HSE06 gives ScTi2As [Cmcm] a unit cell volume of 288.1 Å³ and a number of atoms in the cell of 16.

MACE-MPA-0 (machine-learned potential) gives Sn3Si6C [Imm2, No. 44] a unit cell volume (Z = 2) of 439.9 Å³.

r2SCAN predicts that NaMn2Cl6 [C2, No. 5] has a unit-cell volume of 392.4 Å³ and a number of formula units Z of 2.

PBE gives LiCuHgI4 [P222, No. 16] a cell volume V (Z = 1) of 258.7 Å³.

MS1 predicts that RuPtGa2 [P4/mmm] has a volume of the conventional unit cell (4 atoms) of 55.19 Å³.

MACE-MPA-0 (machine-learned potential) gives Co2Ni7 [P-31m, No. 162] a volume of the conventional unit cell (9 atoms) of 98.58 Å³.

PBEsol predicts that PrPt5 [Cmmm, No. 65] has a cell volume of 215.4 Å³ and a number of formula units Z of 2.

SevenNet-0 (machine-learned potential) gives CoNiSnSb [Pmma, No. 51] a unit cell volume of 138.3 Å³ and a number of formula units Z of 2.

PBE predicts that TaNbN [P4/nmm, No. 129] has a cell volume V (Z = 2) of 79.48 Å³.

PET-OMAD-S (machine-learned potential) gives CsAlTe2 [C2/c, No. 15] a cell volume (Z = 4) of 631.1 Å³.

PET-OMat-S (machine-learned potential) predicts that YScIn2N4 [Pmm2, No. 25] has a unit-cell volume (8 atoms) of 104.8 Å³ and a volume per atom of 13.10 Å³.

BLYP predicts that palladium monogermanide [P4/nmm, No. 129] has a unit-cell volume (Z = 2) of 70.23 Å³.